Computed values

Task: estimate the r²SCAN result for NiPt3Ga (Cmcm).
Answer: abs(m_spin) on Ni (SOC) 0.81 Bohr magnetons and net spin magnetisation including spin-orbit coupling 1.06 μB per formula unit